Computed values

r²SCAN+rVV10 predicts that Tl2HgTe4 (Fddd, orthorhombic) has a conventional cell volume (56 atoms) of 1939 Å³. PBEsol gives TiW2 (P-3m1) a unit cell volume (3 atoms) of 46.79 Å³. HSE12s predicts that Ta2V3Fe (R-3m) has a unit cell volume (hexagonal axes, 18 atoms) of 254.7 Å³ and a volume per atom of 14.15 Å³. PBEsol gives zinc-blende InP (F-43m) a conventional cell volume (Z = 4) of 203.1 Å³ and a volume per atom of 25.38 Å³.